CsAtF (I4/mmm, #139)
functional: r2SCAN shifted to the HSE06 gap+SOC
refractive index for 589 nm light polarised normal to the c axis: 1.78
n (E ∥ c, λ = 589 nm): 2.69

MnFe₃Al (P2₁/c, #14)
functional: r2SCAN
modulus of elasticity in shear: 69 GPa
Young modulus: 174 GPa

Sc₂RhIrIn₄ (Amm2, #38)
functional: r2SCAN
interband contribution to ε2 at 3 eV: 16
interband contribution to ε2 at 5 eV: 7.6

(001)-oriented ordered Ge₀.₅Si₀.₅O₂ surface (P4̄2₁m, #113), 5.6 Å thick
functional: revTPSS
surface electron affinity: 4.84 eV